compound; space group; method; result; lab value
Mo2Ge3; I4/mmm; PBEsol+DMFT; electronic specific heat coefficient Cel/T 7.505 mJ/(mol K²); -
C6Cs; P63/mmc; r²SCAN; "E_hull 5 meV atom⁻¹; cohesive energy 6.70 eV/atom; DOS at EF 0.22 per eV per atom; band value of the electronic specific heat coefficient 3.64 mJ/(mol K²); crystallographic density Dx 3.58 g cm⁻³"; -
CaRuO3; Pnma; r²SCAN; "E_hull 0.0 meV atom⁻¹; cohesive energy 5.46 eV/atom; DOS at EF 0.37 per eV per atom; band value of the electronic specific heat coefficient 4.35 mJ/(mol K²); crystallographic density Dx 5.54 g cm⁻³"; Sommerfeld coefficient 84 mJ/(mol K²) (polycrystal, specific heat)
NiRhIr2; Pmm2; r²SCAN; "E_hull 28 meV atom⁻¹; cohesive energy 6.08 eV/atom; DOS at EF 0.96 per eV per atom; band value of the electronic specific heat coefficient 9.08 mJ/(mol K²); crystallographic density Dx 17.09 g cm⁻³; DFT+SOC formation energy -0.006 eV/atom"; -